First-principles data

[DFT (r2SCAN)] NiP3/AlGaN2 (0001) interface: interface energy = 1.58 J/m²
[DFT (r2SCAN)] Tl/BeTe (110) interface: interface energy = 0.189 J/m²